compound, space group, system, theory, result
La4AuGeO, Cmcm, -, r2SCAN meta-GGA, quadrupole coupling size (O) 2.84 MHz; highest NQR line (O) 0.853 MHz
Pnma Ca3AsN(100) on P4mm BaTiO3(110), -, -, r2SCAN+rVV10 with HSE06 band edges, valence offset (film less substrate) 3.06 eV; conduction offset (film less substrate) 1.40 eV
Au2InZr3, P4/mmm, -, r2SCAN meta-GGA, hydrostatic bulk modulus 115 GPa
F6GeLi2, P321, at 300 kelvin, r2SCAN meta-GGA, lattice thermal conductivity (a) 2.3 W/(m K); lattice thermal conductivity (b) 2.3 W/(m K); lattice thermal conductivity (c) 2.2 W/(m K)
Cu5HgTh, Pnma, -, r2SCAN meta-GGA, bulk modulus 125 GPa
Rh2Ta, C2/m, -, r2SCAN meta-GGA, interband ε2 (3 eV) 28; interband ε2 (5 eV) 14
AgMnOTe, P4/nmm, -, r2SCAN meta-GGA, elastic constant (C11) 156 GPa; elastic constant (C12) 95.2 GPa; elastic constant (C13) 35.0 GPa; elastic constant (C33) 63.6 GPa; elastic constant (C44) 8.7 GPa; elastic constant (C66) 64.9 GPa
CoNi, Pmmn, -, r2SCAN meta-GGA, resistivity times mean free path along worst axis 9.83 ×10⁻¹⁶ Ω m²; spin polarisation of current 80 %